La4BiSb3 (Pm-3m, #221) by PBE → cell volume V (Z = 1) 284.5 Å³
BaSrGa3Al (P3m1) by PBEsol → cell volume 163.3 Å³, number of formula units Z 1
In4AlP4As (Imm2) by SevenNet-l3i5 (machine-learned potential) → volume of the conventional unit cell 516.8 Å³, number of formula units Z 2
Au2NiSn (P4/mmm, #123) by SevenNet-l3i5 (machine-learned potential) → unit cell volume (Z = 1) 69.89 Å³, volume per atom 17.47 Å³
Rb2InAsBr6 (R-3, #148) by r2SCAN → unit cell volume (hexagonal axes, 30 atoms) 1066 Å³, volume per atom 35.52 Å³
cinnabar HgTe by MACE-MPA-0 (machine-learned potential) → volume of the unit cell (6 atoms) 200.3 Å³, volume per atom 33.38 Å³
CsYbI3 (Pnma, #62) by r2SCAN+rVV10 → unit-cell volume (20 atoms) 882.6 Å³
CdZn4S5 (I-4m2, #119) by PBE → cell volume V (20 atoms) 431.1 Å³
Sc3Ni2As2 (R-3m, #166) by r2SCAN → unit cell volume (hexagonal axes, Z = 3) 379.7 Å³, volume per atom 18.08 Å³
HfBeAs (P4/nmm, #129) by r2SCAN → unit cell volume (Z = 2) 92.10 Å³
Zr4TaRu5 (P4/mmm, #123) by r2SCAN → unit cell volume (10 atoms) 169.7 Å³
TiB4 (P6_3/mmc, #194) by r2SCAN → unit cell volume (Z = 2) 83.20 Å³
AuAg2In4 (C2/m) by HSE06 → unit cell volume (14 atoms) 318.3 Å³
PdIn3 (Cmcm, #63) by PBEsol → cell volume V 368.5 Å³, number of atoms in the cell 16
Ga2SiTe (I-42d, #122) by PET-OMat-S (machine-learned potential) → volume of the unit cell 426.8 Å³, number of atoms in the cell 16, volume per atom 26.68 Å³
Sn3Ag4In5 (Cm) by PBE → unit cell volume (24 atoms) 573.7 Å³, volume per atom 23.90 Å³
PaRu (Cmcm, #63) by r2SCAN → unit cell volume 165.0 Å³, number of atoms in the cell 8
LiMn2F6 (C2/c, #15) by PBE → cell volume (Z = 4) 423.0 Å³, volume per atom 11.75 Å³
Al5N4 (Cm, #8) by r2SCAN → volume of the unit cell 1610 Å³, number of formula units Z 16, volume per atom 11.18 Å³
alpha-AlF3 by r2SCAN+D3(BJ)-ATM → unit-cell volume (hexagonal axes, Z = 6) 253.7 Å³
Hf2Se3S (P-3m1, #164) by PET-OMat-S+D3(BJ) (machine-learned potential) → unit cell volume 284.2 Å³, number of formula units Z 2
SrCa2P2 (P-3m1, #164) by HSE06 → unit-cell volume (5 atoms) 143.2 Å³
PbZnSSe (P3m1, #156) by PET-OMat-S (machine-learned potential) → conventional cell volume (4 atoms) 117.1 Å³, volume per atom 29.28 Å³
PbNdV2O5 (P4/mmm, #123) by PET-OMat-S (machine-learned potential) → conventional cell volume (Z = 1) 122.6 Å³, volume per atom 13.62 Å³
Rb4SnSiSe6 (P1, #1) by r2SCAN+rVV10 → unit-cell volume (12 atoms) 411.0 Å³
ZrTa2IrCo8 (Cm, #8) by PBE → cell volume (Z = 2) 303.8 Å³
Ba4F4BrClI2 (I4mm) by SevenNet-l3i5 (machine-learned potential) → volume of the unit cell 690.4 Å³, number of formula units Z 2
RbAuO2 (Pmmm) by r2SCAN → volume of the unit cell 69.96 Å³, number of atoms in the cell 4
Sr2Au2PAs (P-6m2, #187) by vdW-DF-C09 → unit-cell volume 141.2 Å³, number of atoms in the cell 6
Y3AsS2 (P-3m1) by PBEsol → volume of the conventional unit cell 128.9 Å³, number of atoms in the cell 6
BaSr5SSe3Te2 (Cm, #8) by PET-MAD-S 1.6 (machine-learned potential) → conventional cell volume 798.9 Å³, number of atoms in the cell 24
RbClO4 (P-3m1, #164) by r2SCAN+rVV10 → unit cell volume 238.7 Å³, number of formula units Z 2